Calculated properties

When MgVO5P (space group C2/c) is calculated with r2SCAN meta-GGA, the crystallographic density D_x is 3.53 g/cm3, the E_hull (compound itself excluded from the hull) is 19 meV/atom and the E_coh is 5.71 eV per atom.
We ran r2SCAN meta-GGA on Ti3Te (space group I-4) and found that its crystallographic density D_x is 6.13 g/cm3, its E_hull (compound itself excluded from the hull) is 11 meV/atom, its E_coh is 4.50 eV per atom and its electronic density of states at the Fermi level N(E_F) is 0.70 per eV per atom.
When Ga2NbTi (space group I4/mmm) is calculated with r2SCAN meta-GGA, the crystallographic density D_x is 7.35 g/cm3, the E_hull (compound itself excluded from the hull) is 34 meV/atom, the E_coh is 4.65 eV per atom and the electronic density of states at the Fermi level N(E_F) is 0.46 per eV per atom.
When TmPtIn (space group P-62m) is calculated with DFT (PBE), the crystallographic density D_x is 12.35 g/cm3, the E_hull (compound itself excluded from the hull) is -69 meV/atom and the electronic density of states at the Fermi level N(E_F) is 0.76 per eV per atom.